[r2SCAN] Zn2Cu4Si2Se5S3 (P1): formation energy = -0.56 eV per atom
[HSE06+D3(BJ)] ScSb3SeTe5 (R3m) (remark: doubtful: it includes the strain energy of another functional's geometry): formation energy = -0.48 eV per atom
[r2SCAN] ZrLa4N5 (C2/m): formation energy = -1.60 eV per atom
[mBEEF] CsRbLi2Zn2S4 (C2): formation energy = -1.25 eV per atom
[HSEsol] silver orthovanadate (Ag3VO4) (P21/c): formation energy = -1.12 eV per atom
[r2SCAN] BaSrGaGe (Amm2): formation energy = -0.62 eV per atom
[optB86b-vdW] ζ-Fe2N-type divanadium carbide: formation energy = -0.53 eV per atom [expt.: V2C (β, hexagonal, P63/mmc): formation enthalpy = -147.4 kJ/mol, or -0.5092 eV/atom (298 K)]
[AM05] AgScMg4 (P4/mmm): formation energy = -0.09 eV per atom
[r2SCAN] Ta9S5 (Aem2): formation energy = -0.77 eV per atom
[r2SCAN+rVV10] Na2TcBr6 (P21/c): formation energy = -1.14 eV per atom
[r2SCAN] potassium plumbate (K2PbO3) (P63/mcm): formation energy = -1.40 eV per atom
[r2SCAN] Sc3RhZn2 (Cmmm): formation energy = -0.62 eV per atom